CoTi5Se10 (#2) was studied in r²SCAN, where its net magnetic moment μ equals 0.00 Bohr magnetons per atom.
The (110) surface of OsSiS (Pmn21) was studied in r²SCAN, where its specific surface energy equals 1.41 J m⁻².
BaAu2P4 (#70) (biaxial ε_∥ = +2%, (010) plane) was studied in PET-MAD-S 1.6 (machine-learned potential) (remark: without LO-TO splitting), where its highest-frequency Γ mode without LO–TO splitting equals 442 1/cm.
AgTeF6 (#225) (biaxial ε_∥ = +0.8%, (111) plane) was studied in HISS, where its min. optical phonon freq. at Γ (imag. as negative) equals 34.91 1/cm.